Simulation summary

CuYGeH (space group P-3m1) / r2SCAN / density ρ: 6.37 g/cc / cohesive energy per atom: 4.17 eV per atom / density of states at the Fermi level: 0.28 per eV per atom
WKSbO6 (space group Imma) / r2SCAN / calculated Kane energy at the minimum direct band gap: 0.12 eV